Simulation summary

| compound | symmetry | case | functional | result |
|---|---|---|---|---|
| cubic ordered CdTe₀.₇₅Se₀.₂₅ | P-43m | - | r2SCAN+rVV10 | specific heat at 300 K 0.214 J/(g K) |
| In7AlAs8 | F-43m | - | HSE06 with spin–orbit coupling | undoped Seebeck coefficient (600 K) -409 μV/K; undoped Seebeck coefficient (900 K) -262 μV/K |
| CsKNpO4 | I4mm | - | HSE | calculated least direct gap 3.45 eV |
| monoclinic Ca₄GeI₄ | C2/m | - | r2SCAN+rVV10 | volume 34.7 Å³/atom |
| KRh2SbP | I4mm | - | r²SCAN | field gradient Vzz (Sb) -14.1 ×10²¹ V/m²; field gradient's asymmetry (Sb) 0.00; quadrupole coupling size (Sb) 185 MHz; highest NQR line (Sb) 55.6 MHz; field gradient Vzz (P) -2.05 ×10²¹ V/m²; field gradient's asymmetry (P) 0.00 |
| IrPdZn5 | P4/mmm | - | r²SCAN | width of hyperbolic range 0.00 eV; mean interband ε2 from 800 to 2500 nm 22 |
| orthorhombic BIn₂Ir₂ | Immm | pressure: 1.5 GPa | HSE | calculated band gap 0.00 eV |
| monoclinic Ga₁₁LaNi | C2/m | - | r²SCAN | interband ε2 (3 eV) 17; interband ε2 (5 eV) 5.1 |
| B2 CoSc | - | - | r²SCAN | reflectance (450 nm) 48 %; reflectance (550 nm) 49 %; reflectance (633 nm) 49 %; reflectance (650 nm) 50 % |
| monoclinic Al₂AuCu₈ | C2/m | - | r²SCAN | states at the Fermi level 0.29 per eV per atom |
| tetragonal Al₂La₅Sn | I4/mcm | - | r²SCAN | nearest neighbours (Al–Al) 2.80 Å; nearest neighbours (La–Al) 3.26 Å; nearest neighbours (La–Sn) 3.47 Å |
| monoclinic Au₃Ba₆Ge | P2₁/m | - | r²SCAN | electrons per atom (filled shells, Ge 4p) 4.2; band centre from the Fermi level (filled shells, Ge 4p) -0.95 eV |